Simulation summary

formula; space group; functional; result
LaAg2CuF8; P-1; r2SCAN meta-GGA; spin polarization P at the Fermi energy 100 %
C5H6N6; P2/c; r²SCAN+SOC; "VB spin splitting 0.00 meV; valence-band spin-splitting constant 0.00 eV Å; conduction-band spin splitting 0.00 meV; conduction-band spin-splitting coefficient α 0.00 eV Å"
CoSi2 on ZnS(001); -; r2SCAN meta-GGA; specific interfacial energy 1.18 J m-2
LaGdO2Cl2; P4mm; r2SCAN meta-GGA; "energy above hull (E_hull) 13 meV atom⁻¹; cohesion energy 6.14 eV atom⁻¹; density 5.95 g/cm^3"